* Pd$_2$ZnIn$_2$ [P$\bar{3}$m1]: r2SCAN unit cell volume (5 atoms) 92.10 Å³
* Ac$_2$ZnTiO$_6$ [Fm$\bar{3}$m]: r2SCAN unit cell volume (Z = 4) 508.4 Å³